skutterudite cobalt triantimonide / r2SCAN0 / enthalpy of formation -0.07 eV per atom [measured: formation enthalpy -67 kJ/mol (skutterudite)]
K2MnSnCl6 (P-1) / r2SCAN+U+rVV10 shifted to the HSE06 gap / index of refraction at 589 nm along a principal axis tilted 24° from b 1.92 / index of refraction at 589 nm along a principal axis tilted 12° from a 1.93 / n(589 nm) at 53° from c 1.95
CrVO4-type indium orthophosphate, In interstitial / HSE06 / (3+/+) charge transition level above the VBM 3.09 eV / (3+/+) charge transition level below the CBM 1.37 eV
Hf5TaW2C8 (P2/m) / PBEsol / DOS near EF (about ±0.4 eV) 0.261 states/eV per atom / alloy formation enthalpy from the R-3m parent compounds Ta3WC4 and Hf3WC4 -22.52 meV atom⁻¹
CaLa4Sn15 (P4/mmm) / r2SCAN / free-carrier plasma frequency 5.99 eV / r.m.s. Fermi speed 8.17 ×10⁵ m/s / ρ0λ product 12.3 ×10⁻¹⁶ Ω m² / smallest intraband plasma frequency 5.87 eV / maximum plasma frequency 6.22 eV / ρλ along the most favorable axis 11.7 ×10⁻¹⁶ Ω m²
CuAuO2 (C2/m) / r2SCAN / logarithmic derivative of the magnetic moment with respect to volume 0.28
LiAg3ZrSe4 (P-43m) / r2SCAN+SOC / enthalpy of formation -0.80 eV per atom
Heusler Ni2ZnGe / r2SCAN / Ni phonon band center 139 1/cm / Zn phonon band center 172 1/cm / Ge phonon band center 167 1/cm